Computed values

When the titanium vanadium antimonide Ti₃V₃Sb₂ (R32) is calculated with r2SCAN meta-GGA, the computed band gap with spin-orbit coupling is 0.00 eV.
When tetragonal TlS (I4/mcm) is calculated with r2SCAN+rVV10, the electron mass (in the ab plane) is 0.39 m_e and the electron mass (along c) is 0.25 m_e. Experimentally, it has an electron mass of 0.07 m_e (tetragonal).
We ran DFT (PBEsol) on Pd3Au3Cu3InSn2 (P-1) and found that its volume is 16 Å³/atom.
We ran r2SCAN meta-GGA on ZnGaAl₅ intermetallic (P4/mmm) and found that its wavelength (dip in reflectance) is 740 nm and its reflectance (dip in reflectance) is 80 %.
When LiSbO3 (Pnna) is calculated with r2SCAN meta-GGA, the field gradient Vzz (Li) is -0.126 ×10²¹ V/m², the field gradient's asymmetry (Li) is 0.03, the quadrupole coupling size (Li) is 0.122 MHz, the highest NQR line (Li) is 0.061 MHz, the field gradient Vzz (Sb) is -5.56 ×10²¹ V/m² and the field gradient's asymmetry (Sb) is 0.33.
When a Zn-for-Si substitution in Hf₂Si (dihafnium silicide) (I4/mcm) (1 in 8) is calculated with r2SCAN meta-GGA, the density of states within about 0.4 eV of the Fermi level is 0.545 states/eV per atom.
When Ba4RhSbO8 (Cmmm) is calculated with HSE06+SOC, the undoped conductivity over relaxation time (a, 900 K) is 0.00021 ×10¹⁸ per Ω m s, the undoped conductivity over relaxation time (b, 900 K) is 9.6e-06 ×10¹⁸ per Ω m s and the undoped conductivity over relaxation time (c, 900 K) is 0.00022 ×10¹⁸ per Ω m s.
When Ba2 O6 Pu1 Sb1 (C2/m) is calculated with r2SCAN+U, the electrons per atom (filled shells, Sb 5s) is 0.7, the band centre from the valence band top (filled shells, Sb 5s) is -9.45 eV, the electrons per atom (filled shells, Sb 5p) is 1.1, the band centre from the valence band top (filled shells, Sb 5p) is -6.28 eV, the electrons per atom (filled shells, O 2p) is 5.0 and the band centre from the valence band top (filled shells, O 2p) is -3.99 eV.
We ran HSE06+SOC on conduction electrons in As1 S3 Sc1 (Pnma) and found that its Seebeck coefficient at 300 K (doping 1e+18 per cm³) is -596 μV/K, its Seebeck coefficient at 300 K (doping 1e+19 per cm³) is -399 μV/K, its Seebeck coefficient at 300 K (doping 1e+20 per cm³) is -205 μV/K and its Seebeck coefficient at 300 K (doping 1e+21 per cm³) is -17 μV/K.
We ran r2SCAN+rVV10 on Br6 Cs2 Cu1 Sb1 (Fm3̄m) and found that its energy above hull is 18 meV/atom, its cohesive energy is 2.95 eV/atom, its density is 4.83 g/cm³ and its formation energy with spin-orbit coupling is -1.204 eV/atom.
When the gold gallium iodide AuGaI₄ (I4̄) is calculated with r2SCAN shifted to the HSE06 gap+SOC, the computed onset above band gap is 0.02 eV, the onset of direct absorption at 10 per μm is 3.07 eV, the direct absorption at 589 nm is 0.00 per μm and the efficiency of an ideal solar cell 0.5 μm thick by direct absorption is 9.9 %.
When Pd₄PtBi intermetallic (C2/m) is calculated with r2SCAN meta-GGA, the electrons per atom (filled shells, Pd 4d) is 9.3, the band centre from the Fermi level (filled shells, Pd 4d) is -2.62 eV, the electrons per atom (filled shells, Pt 5d) is 9.1, the band centre from the Fermi level (filled shells, Pt 5d) is -2.72 eV, the electrons per atom (filled shells, Bi 6s) is 1.7 and the band centre from the Fermi level (filled shells, Bi 6s) is -11.41 eV.
We ran r2SCAN meta-GGA on the indium zirconium fluoride InZrF₅ (P2₁/c) and found that its energy above hull is 6 meV/atom, its cohesive energy is 5.21 eV/atom and its density is 4.71 g/cm³.
When Ta₂VCrCo₂ intermetallic (C2/m) is calculated with HSE06 hybrid DFT, the lowest optical phonon at the zone centre (negative if imaginary) is 104.1 cm⁻¹.
When Br2 Ce1 Se2 (C2/m) is calculated with r2SCAN+rVV10, the highest phonon frequency is 317 cm-1, the highest longitudinal phonon frequency at gamma is 314 cm-1, the mean phonon frequency is 117 cm-1, the Debye temperature of the mean phonon frequency is 225 K, the widest phonon gap is 103 cm-1 and the zero point energy is 21.8 meV/atom.
When CaAc2CoO6 (P21/c) is calculated with HSE06 hybrid DFT, the sizes of the largest moments within atomic spheres (Co) is 1.02 μB.